Computed values

Au1 Cs3 Pb4 (#59) by r²SCAN+rVV10 → unit cell volume (Z = 2) 697.6 Å³
Nb3Mo5 (Im-3m) by DFT-PBEsol → unit cell volume (16 atoms) 256.5 Å³
AgAlO2 (silver aluminate) (#160) by MACE-MPA-0 (machine-learned potential) → unit cell volume (hexagonal axes) 154.3 Å³, number of atoms in the cell 12
C1 Ge2 Si1 (#25) by r²SCAN+D3(BJ)-ATM (remark: doubtful: the k-mesh, or the interpolation on it, may be too coarse) → unit cell volume 63.07 Å³, number of formula units Z 1, volume per atom 15.77 Å³
Al1 As3 Ga2 (#44) by PET-OMat-S (machine-learned potential) → unit cell volume 284.7 Å³, number of formula units Z 2
antifluorite lithium telluride by DFT (r2SCAN) → unit cell volume 276.1 Å³, number of formula units Z 4
Ag2GeS3 (Pnnm) by r²SCAN+rVV10 → unit cell volume (Z = 4) 519.1 Å³
Al1 Bi2 O6 Sc1 (#187) by SevenNet-0 (machine-learned potential) → unit cell volume 140.5 Å³, number of atoms in the cell 10
Ge6 Si5 Zr1 (#5) by PET-OMAD-S (machine-learned potential) → unit cell volume 539.9 Å³, number of atoms in the cell 24
Sr4MgRe2O12 (R-3m) by DFT (r2SCAN) → unit cell volume (hexagonal axes, 57 atoms) 710.8 Å³
Nb2N (diniobium nitride) (#164) by DFT-PBEsol → unit cell volume (Z = 1) 40.23 Å³
NaTl-type LiCd by DFT-PBE → unit cell volume (16 atoms) 303.2 Å³
CaZrSO6 (P312) by DFT (r2SCAN) → unit cell volume 108.9 Å³, number of atoms in the cell 9
icosahedral boron arsenide (B6As) by DFT (r2SCAN) → unit cell volume (hexagonal axes, 42 atoms) 387.2 Å³, volume per atom 9.220 Å³
Ca1 Pb4 Te5 (#166) by SevenNet-l3i5 (machine-learned potential) → unit cell volume (hexagonal axes, 30 atoms) 1055 Å³, volume per atom 35.16 Å³
Ag2 Li2 S4 Ti1 (#121) by PET-OMat-S (machine-learned potential) → unit cell volume (18 atoms) 385.2 Å³
Cs1 S4 V14 (#123) by DFT (r2SCAN) → unit cell volume 310.3 Å³, number of formula units Z 1
Ba4 O12 Ru2 Ta1 Zr1 (#166) by DFT (r2SCAN) → unit cell volume (hexagonal axes, 60 atoms) 858.7 Å³
Ga2 N4 Sc1 Y1 (#160) by DFT-PBEsol → unit cell volume (hexagonal axes) 531.7 Å³, number of atoms in the cell 48
La1 N1 O2 Si1 (#15) by DFT (r2SCAN) → unit cell volume (60 atoms) 885.0 Å³, volume per atom 14.75 Å³
Ta1 Ti4 W5 (#123) by TM → unit cell volume 159.9 Å³, number of formula units Z 1
Ba1 O6 Pb1 Sn2 (#25) by DFT (LDA) → unit cell volume (10 atoms) 135.5 Å³
HfNiSi (Pnma) by DFT (r2SCAN) → unit cell volume 172.7 Å³, number of atoms in the cell 12, volume per atom 14.39 Å³
NaCa2NSe (P4/mmm) by DFT (r2SCAN) → unit cell volume (Z = 1) 103.2 Å³